Task: estimate the r2SCAN, from the Fermi surface result for Hf<sub>2</sub>AlN MAX phase.
Answer: average unscreened plasma frequency 4.33 eV

Task: estimate the r2SCAN+rVV10, from the Fermi surface result for Ba<sub>2</sub>HgSbO<sub>6</sub> in Fm-3m, cubic.
Answer: average unscreened plasma frequency 2.87 eV

Task: estimate the r2SCAN, from the Fermi surface result for B2 ScPd.
Answer: average unscreened plasma frequency 6.82 eV

Q: What does r2SCAN, from the Fermi surface give for B2 HfRh?
A: The average unscreened plasma frequency is 7.14 eV.